First-principles data

r2SCAN+U gives Ba<sub>2</sub>CrO<sub>3</sub>F (space group P4/nmm) a B<sub>0</sub> of 95 GPa. HSE06 predicts that cubic hafnium vanadate (space group Pa-3) has a highest Γ-point phonon frequency without LO–TO splitting (HSE06) of 1078 cm-1, a HSE06 I<sub>IR</sub> of the most intense line of 10962 km/mol per formula unit, a HSE06 total integrated infrared absorption intensity per unit volume of 106.56 km/mol per Å³, a HSE06-calculated ratio of the strongest infrared line's strength to the summed strength of all lines of 59 % and a position of the strongest IR peak (HSE06) of 815 cm-1. r2SCAN predicts that Pb<sub>2</sub>OsO<sub>6</sub> (space group P2<sub>1</sub>/c) has a ΔE<sub>f</sub> of -1.1 eV atom⁻¹. PBEsol gives CrRh<sub>2</sub>Se<sub>4</sub> (space group C2/m) a 300 K current-weighted mean free path of conduction electrons of 1.9 nm and an unsigned degree of spin polarization of the electric current of 0.0 %. PBEsol+DMFT predicts that Ca<sub>3</sub>ZrTiRuO<sub>9</sub> (space group Amm2) has a largest long-lived d-shell local moment in the paramagnetic state of 1.443 Bohr magnetons, a max. d-shell μ<sub>inst</sub> of 1.941 Bohr magnetons and a mass enhancement factor of 3.460. r2SCAN predicts that Fe<sub>5</sub>Zn (space group Cmmm) has a 11 component of the elastic stiffness tensor in Voigt notation of 186 GPa, a 12 component of the elastic stiffness tensor in Voigt notation of 141 GPa, a 13 component of the elastic stiffness tensor in Voigt notation of 148 GPa, a 22 component of the elastic stiffness tensor in Voigt notation of 278 GPa, a 23 component of the elastic stiffness tensor in Voigt notation of 54.6 GPa and a 33 component of the elastic stiffness tensor in Voigt notation of 287 GPa. r2SCAN+rVV10 predicts that paracostibite (cobalt sulfoantimonide) has a magnetic moment per atom of 0.0 Bohr magnetons per atom. r2SCAN predicts that Sr<sub>3</sub>Ni<sub>2</sub>Cu<sub>2</sub>P<sub>4</sub> (space group P-3m1) has an electronic density of states at the Fermi level N(E<sub>F</sub>) of 0.33 per eV per atom. r2SCAN+rVV10 predicts that GePS (space group Pnna) has a computed change in the smallest direct energy gap per unit volumetric strain of 1.09 eV and a bulk modulus B of 22.6 GPa. r2SCAN+rVV10 with HSE06 band edges gives the point defect Va<sub>H</sub> in C<sub>4</sub>H<sub>6</sub>N<sub>7</sub>NaO<sub>2</sub> (space group P2<sub>1</sub>/c) (4e site (0.49, 0.59, 0.25), in equilibrium with the decomposition products of the host) a formation energy with the Fermi level at midgap of 1.18 eV. r2SCAN+rVV10 predicts that C<sub>16</sub>H<sub>26</sub>O<sub>2</sub>S<sub>2</sub> (space group P-1) has a density-of-states mass of conduction electrons of 3.3 m_e, a 300 K effective density of conduction-band states N<sub>C</sub> of 1.5e+20 cm^-3, an energy difference between the first and second conduction bands of 0.27 eV, an effective mass (holes) of 14 m_e, an effective hole mass for density of states calculations of 9.9 m_e and an effective valence band density of states (300 K) of 7.8e+20 cm^-3. r2SCAN+U gives KZnFeF<sub>6</sub> (space group Imma) a computed band gap E<sub>g</sub> of 2.9 eV. r2SCAN predicts that H as an interstitial at the interface of Ti5Si3(10-11) on Si(001) (0.56×10¹⁴ per cm²) (remark: the contact is strongly strained; an idealized interface; this method failed its lab check) has an interface segregation energy E<sub>seg</sub> with respect to bulk Si of -2.39 eV and an E(solute at interface) − E(solute in bulk Ti<sub>5</sub>Si<sub>3</sub>) of -0.04 eV. r2SCAN with spin–orbit coupling predicts that Y<sub>2</sub>MnPt<sub>9</sub> (space group P4/mmm) has a magnetization due to electron spin of 0.28 T. r2SCAN gives Sr<sub>2</sub>Au<sub>4</sub>Sn<sub>3</sub>Bi (space group P-4m2) an interband imaginary permittivity ε″ at 3 eV of 12 and an interband imaginary permittivity ε″ at 5 eV of 6.0. r2SCAN+rVV10 predicts that Sr<sub>4</sub>SnTe<sub>5</sub> (space group I4) has an energy above the hull (EAH) of 23 meV atom⁻¹, an energy of cohesion of 4.04 eV atom⁻¹, a mass per unit volume of 5.06 g/cm^3 and a ΔE<sub>f</sub> with SOC of -1.656 eV atom⁻¹.